Calculations on Au7Sb in C2/m, No. 12 with r2SCAN yield an elastic tensor component C44 of 27.8 GPa, an elastic tensor component C55 of 9.4 GPa, an elastic tensor component C66 of 21.3 GPa, an elastic tensor component C15 of -7.4 GPa, an elastic tensor component C25 of -2.3 GPa and an elastic tensor component C35 of -11.7 GPa. With r2SCAN, we obtain for Al2AuMg in Cmcm, No. 63 an elastic tensor component C44 of 45.2 GPa, an elastic tensor component C55 of 68.9 GPa and an elastic tensor component C66 of 29.8 GPa. With r2SCAN, we obtain for AuLaY in Amm2, No. 38 an elastic tensor component C11 of 74.5 GPa, an elastic tensor component C12 of 41.7 GPa, an elastic tensor component C13 of 36.3 GPa, an elastic tensor component C22 of 81.9 GPa, an elastic tensor component C23 of 54.1 GPa and an elastic tensor component C33 of 87.5 GPa. Calculations on Al16Pd9Sr2 in Immm, No. 71 with r2SCAN yield an elastic tensor component C11 of 201 GPa, an elastic tensor component C12 of 80.6 GPa, an elastic tensor component C13 of 78.5 GPa, an elastic tensor component C22 of 140 GPa, an elastic tensor component C23 of 77.8 GPa and an elastic tensor component C33 of 187 GPa. With r2SCAN, we obtain for B6Nb2Sc in P6/mmm, No. 191 an elastic tensor component C11 of 610 GPa, an elastic tensor component C12 of 80.6 GPa, an elastic tensor component C13 of 143 GPa, an elastic tensor component C33 of 440 GPa and an elastic tensor component C44 of 252 GPa. Calculations on In7Ga3Sn2 in P2/m with r2SCAN (remark: elastically unstable) yield an elastic tensor component C11 of 38.8 GPa, an elastic tensor component C12 of 25.9 GPa, an elastic tensor component C13 of 35.0 GPa, an elastic tensor component C22 of 46.2 GPa, an elastic tensor component C23 of 36.7 GPa and an elastic tensor component C33 of 50.9 GPa. Calculations on Al5CuRh6 in Cmmm, No. 65 with r2SCAN yield an elastic tensor component C11 of 371 GPa, an elastic tensor component C12 of 122 GPa, an elastic tensor component C13 of 151 GPa, an elastic tensor component C22 of 373 GPa, an elastic tensor component C23 of 148 GPa and an elastic tensor component C33 of 344 GPa. Calculations on AuCa2NSr in P4/mmm, No. 123 with r2SCAN yield an elastic tensor component C11 of 114 GPa, an elastic tensor component C12 of 29.5 GPa, an elastic tensor component C13 of 25.8 GPa, an elastic tensor component C33 of 96.1 GPa, an elastic tensor component C44 of 22.0 GPa and an elastic tensor component C66 of 27.7 GPa.